Calculated properties

cesium scandium tin oxide CsScSn₂O₆ (space group P-31m, trigonal)
functional: r2SCAN+rVV10
ρ: 4.55 g cm⁻³
formation energy ΔEcp relative to the most competing phases: 80 meV per atom
cohesive energy of the solid: 5.25 eV per atom

manganese rhodium arsenide MnRhAs (space group P-62m, hexagonal)
functional: DFT-r2SCAN
transport spin polarisation Pt: 0.0 %
minimum directional plasma frequency: 2.33 eV
maximum directional plasma frequency ωp,max: 2.69 eV
ρλ product: 22.8 10⁻¹⁶ Ω m²
ρ × λ (best axis): 21.8 10⁻¹⁶ Ω m²
ρλ along the worst axis: 25.1 10⁻¹⁶ Ω m²

gallium aluminum nitride GaAlN₂ (space group P3m1, trigonal)
functional: GLLB-SC
hole conductivity effective mass (directional harmonic mean): 0.920 m₀

PbSO₄ (space group I4₁/a, tetragonal)
functional: r2SCAN+rVV10
formation energy from the elements: -1.61 eV per atom
lab value: PbSO4 (anglesite, Pnma): formation enthalpy = -919.94 kJ/mol, or -1.5891 eV/atom (298 K)